r²SCAN+rVV10 gives Na(H<sub>3</sub>PO<sub>4</sub>)(HSO<sub>4</sub>) (space group P2<sub>1</sub>) a heat capacity at 50 K and constant volume of 45 J/(mol K), a heat capacity at 100 K and constant volume of 92 J/(mol K), a heat capacity at 200 K and constant volume of 153 J/(mol K), a heat capacity at 298 K and constant volume of 198 J/(mol K), a heat capacity at 600 K and constant volume of 280 J/(mol K) and a heat capacity at 1000 K and constant volume of 322 J/(mol K).
DFT (r2SCAN) predicts that TlLu(CO<sub>3</sub>)<sub>2</sub> (space group C2/c) has a heat capacity at 50 K and constant volume of 57 J/(mol K), a heat capacity at 100 K and constant volume of 100 J/(mol K), a heat capacity at 200 K and constant volume of 139 J/(mol K), a heat capacity at 298 K and constant volume of 163 J/(mol K), a heat capacity at 600 K and constant volume of 208 J/(mol K) and a heat capacity at 1000 K and constant volume of 231 J/(mol K).